DFT results

Within r²SCAN, IrCuZn2 [I4/mmm] is found to have a ΔH_f of -0.21 eV atom⁻¹. Within HSE, RbC [#189] (on the lattice of CsC) is found to have a calculated minimum direct band gap of 4.564 eV. NH4BAsO4F [#9] was studied in r²SCAN+rVV10 and r²SCAN, where its peak electromechanical coupling k² of the shear thickness mode equals 1.2 %, its largest thin-film piezoelectric coefficient e_31,f equals 0.15 C/m² and its maximum thin-film energy harvesting figure of merit equals 0.46 GPa. Within GGA-PBEsol, Ag2Mg2In2TeSe5 [P1] is found to have a frequency of the lowest Γ-point optical mode (negative values denote imaginary frequencies) of 28.85 cm⁻¹. Cr2Rh3Ir4 [#12] was studied in r²SCAN, where its cell volume per atom equals 13.8 Å^3/atom. C5H8BrIN2OS [#2] was studied in r²SCAN+rVV10, where its distance between the nearest hydrogen and bromine atoms equals 2.59 Å. Na3NdEr2Se6 [C2/m] was studied in r²SCAN+rVV10, where its average electron effective mass equals 0.50 m₀. Zr2Au [#139] was studied in r²SCAN, where its ΔH_f equals -0.45 eV atom⁻¹. CaRhBN [P4/nmm] was studied in r²SCAN, where its ⟨V_Bader⟩(Ca) equals 12.1 Å³, its ⟨V_Bader⟩(Rh) equals 16.7 Å³, its ⟨V_Bader⟩(B) equals 5.4 Å³ and its ⟨V_Bader⟩(N) equals 17.6 Å³. BiGaSbO6 [P-31c] was studied in r²SCAN, where its cell volume per atom equals 12.3 Å^3/atom. Ba2AgGa4Ge3 [#115] was studied in r²SCAN, where its ΔH_f equals -0.39 eV atom⁻¹. MnCrGeO6 [#102] was studied in r²SCAN+U, where its effective mass of holes in the a–b plane equals 7.4 m₀ and its m*_h,∥c equals 8.7 m₀. Within r²SCAN+U+rVV10, CsCuCo2Cl8 [#148] is found to have a Cs-site V_zz of 6.67 ×10²¹ V/m², an EFG asymmetry (Cs) of 0.00, an absolute value of the nuclear quadrupole coupling constant of cesium of 0.554 MHz, a highest zero-field quadrupole resonance frequency of the Cs nuclei of 0.119 MHz, a Cu-site V_zz of -0.41 ×10²¹ V/m² and an EFG asymmetry (Cu) of 0.00. The (100) surface of Pb2SeTe [I41/amd] (12.6 Å film) was studied in HSE, where its VBM depth below vacuum equals 4.77 eV. PtRhTe3 [#166] was studied in r²SCAN+rVV10, where its number of 5d electrons per platinum atom in filled states equals 8.9, its band center ε_5d − E_F of occupied Pt states equals -3.47 eV, its number of 4d electrons per rhodium atom in filled states equals 8.4, its band center ε_4d − E_F of occupied Rh states equals -2.59 eV, its number of 5s electrons per tellurium atom in filled states equals 1.8 and its band center ε_5s − E_F of occupied Te states equals -11.58 eV. Neutral V_Ag in AgAl2Te4 [#111] (28-atom cell) was studied in r²SCAN, where its average outward movement of the atoms coordinating the defect site equals -0.431 Å and its maximum host-atom displacement equals 0.842 Å. Within r²SCAN, Ca2CuGa [#11] is found to have a cell volume per atom of 25.2 Å^3/atom. Cs2CdMnBr6 [#166] was studied in r²SCAN+U+rVV10, where its Cd-site V_zz equals -0.49 ×10²¹ V/m² and its EFG asymmetry (Cd) equals 0.07. Within HSE, Bi_Sb in Ni2AuInSb [#156] (1 in 6) is found to have a DOS near E_F (about ±0.4 eV) of 0.320 states/eV per atom. LaMgZn2 [#194] was studied in r²SCAN, where its ε′(633 nm) equals -7.3 and its optical dielectric constant (imaginary part, 633 nm) equals 28. ordered Cs0.5Rb0.5AuO2 [#38] (at 1 GPa) was studied in HSE, where its frequency of the lowest Γ-point optical mode (negative values denote imaginary frequencies) equals 52.91 cm⁻¹. Within r²SCAN+rVV10, TbH2Br [#166] (at 600 K) is found to have a lattice thermal conductivity of 3.8 W m-1 K-1, a lattice thermal conductivity without isotope scattering of 3.8 W m-1 K-1, a polycrystalline lattice thermal conductivity (100 nm grain size) of 3.1 W m-1 K-1, a lattice thermal diffusivity of 1.8 mm²/s, an isochoric heat capacity Cv of 2.14 MJ/(m³ K) and a heat-capacity-weighted relative anharmonic linewidth (% of phonon frequency) of 5.2. Within r²SCAN with HSE06 band edges, V_O in M'-LuTaO4 [#13] (site 4g at 0.27 0.43 -0.0, in the growth that favours it most) (remark: further charges may be stable) is found to have a charge-state +2 formation energy (E_F at the VB maximum) of -5.92 eV, a charge-state +1 formation energy (E_F at the VB maximum) of -2.08 eV, a charge-state 0 formation energy (E_F at the VB maximum) of 1.67 eV, a charge-state -1 formation energy (E_F at the VB maximum) of 6.59 eV and a charge-state -2 formation energy (E_F at the VB maximum) of 11.84 eV. Within HSE, O_P in MgP2 [#96] (site 8b at 0.2 0.72 0.44) is found to have a charge-state transition level (0/1+) referenced to the VBM of 1.15 eV, a charge-state transition level (0/1+) under the CBM of 1.00 eV, a charge-state transition level (1-/0) referenced to the VBM of 1.32 eV and a charge-state transition level (1-/0) under the CBM of 0.83 eV. Within r²SCAN, SbB2O4F [#145] is found to have a B/G of 1.44, a longitudinal wave velocity of 5.82 km/s, a sound velocity v_T (shear mode) of 3.49 km/s, a Debye velocity of 3.86 km/s, a Debye characteristic temperature of 524 K and a minimum lattice thermal conductivity of 1.5 W m-1 K-1. V_Zn in Zn7P10 [#43] (site 16b at 0.11 0.29 0.67) was studied in r²SCAN with HSE06 band edges (remark: further charges may be stable), where its ZPL of the conduction-band-to-defect transition (initial charge state -1) equals 1.21 eV, its Franck-Condon shift d_FC for capture of an electron by a center of charge -1 equals 0.38 eV, its average vibrational quantum for electron capture by a centre of charge -1 equals 18 meV, its lower-bound estimate of the Huang–Rhys parameter S for electron trapping in charge state -1 equals 20.9, its classical energy barrier to non-radiative electron capture by the defect in charge state -1 equals 0.45 eV and its luminescence peak if a centre of charge -1 captures an electron radiatively equals 0.83 eV. Y5Sc5Si6 [#38] was studied in r²SCAN, where its Curie–Weiss temperature equals 14 K. BiCmI6 [#5] was studied in r²SCAN+rVV10, where its m_h at 9° to the (001) plane normal equals 0.97 m₀, its hole band mass in a direction inclined at 9° to [100] equals 2.1 m₀ and its b-axis hole mass m_h,b equals 3.7 m₀. Within r²SCAN+rVV10, rhombohedral NaScO2(10-14) with a bcc Ta(110) overlayer (remark: this method failed a lab check: work of separation) is found to have an ideal work of separation (W_sep) of 1.09 J m-2. hexagonal Sc5Ge3(10-10) with a hexagonal Hf(10-11) overlayer was studied in r²SCAN+rVV10, where its ideal work of separation (W_sep) equals 3.11 J m-2, its smallest cross-interface atomic separation equals 2.72 Å and its work function of Hf minus that of Sc5Ge3 equals -0.64 eV. Sc5PtAu2 [#55] was studied in r²SCAN, where its DOS(E_F) (with SOC) equals 0.77 per eV per atom. Within r²SCAN, BeCd5Te6 [#146] is found to have an orientationally averaged effective hole mass (harmonic average) of 0.293 m₀.